DFT results

With r2SCAN+rVV10, we obtain for Na2Au2UTe4 (sodium gold uranium telluride) [C2/m] a cell volume of 500.4 Å³ and a number of atoms in the cell of 18.
With MACE-MPA-0 (machine-learned potential), we obtain for Cs2K2OsO4 [C2/m] a cell volume (18 atoms) of 417.8 Å³.
With PET-MAD-S 1.6 (machine-learned potential), we obtain for Cs$_{2}$MgZnF$_{6}$ (cesium magnesium zinc fluoride) [Fm$\bar{3}$m] a cell volume of 594.0 Å³, a number of atoms in the cell of 40 and a volume per atom of 14.85 Å³.
Calculations on Ba5Ga [P4/mmm] with rVV10 yield a cell volume of 304.8 Å³ and a number of atoms in the cell of 6.
With DFT-PBEsol, we obtain for intermetallic NbCu$_{2}$Al [Fm$\bar{3}$m] a cell volume of 220.5 Å³, a number of atoms in the cell of 16 and a volume per atom of 13.78 Å³.
Calculations on CdAs (cadmium arsenide) [Pbca] with DFT-PBEsol yield a cell volume (16 atoms) of 371.2 Å³ and a volume per atom of 23.20 Å³.
Calculations on CsCu4S3 [P4/mmm] with DFT-r2SCAN yield a cell volume of 151.0 Å³ and a number of atoms in the cell of 8.
Calculations on Cs$_{4}$BeP$_{2}$ (cesium beryllium phosphide) [R$\bar{3}$m] with vdW-DF3-opt1 yield a cell volume (hexagonal axes, Z = 3) of 803.8 Å³.